First-principles data

We ran r2SCAN on La2AgSn [P4/mmm] and found that its nearest neighbours (La–Ag) is 3.38 Å and its nearest neighbours (La–Sn) is 3.38 Å. We ran HSE06 on SrLa3VO8 [Cmcm] and found that its electronic permittivity is 3.68, its refractive index is 1.92, its birefringence is 0.056, its reflectance below the gap is 0.099 and its electronic polarisability is 23.8 Å³ per formula unit. We ran r²SCAN with HSE06 band edges on interstitial O in Ca2ZnO3 [Cmc21] and found that its transition level above valence band (+1/0) is 0.76 eV, its transition level below conduction band (+1/0) is 3.31 eV, its transition level above valence band (0/-1) is 1.61 eV, its transition level below conduction band (0/-1) is 2.46 eV, its transition level above valence band (-1/-2) is 2.37 eV and its transition level below conduction band (-1/-2) is 1.70 eV. We ran r²SCAN+U on β'-Mo9O26 and found that its shear modulus is 50 GPa and its Young's modulus is 128 GPa. We ran BEEF-vdW on the (110) surface of Ti4AgZn [P4/mmm] (4.2 Å film) and found that its work function is 4.2 eV. We ran r²SCAN+U+rVV10 on Tl2MnBrCl3 [Immm] and found that its nearest neighbours (Mn–Cl) is 2.48 Å, its nearest neighbours (Mn–Br) is 2.62 Å and its nearest neighbours (Tl–Cl) is 3.07 Å. We ran r2SCAN on Y2Pt2Ga [Immm] and found that its volume is 21 Å³ per atom. When CsIrTe2 [P63/mmc] is calculated with LDA, the lowest optical phonon at the zone centre (negative if imaginary) is 28.21 cm⁻¹. We ran r2SCAN on LaRuGa4 [Cmcm] and found that its nearest neighbours (Ru–Ga) is 2.45 Å, its nearest neighbours (Ga–Ga) is 2.59 Å and its nearest neighbours (La–Ga) is 3.09 Å. We ran TM on Sm6TaO12 [R-3] and found that its magnetic moment is 1.5 μB per atom. We ran r2SCAN on Li2CaHfF8 [I-4] and found that its largest Pockels coefficient is 0.82 pm/V, its largest n3r is 2.77 pm/V and its largest n3r over the permittivity along the field is 0.37 pm/V. When Pb3Cd2S2Se3 [R3m] is calculated with HSE06, the calculated band gap is 1.2 eV.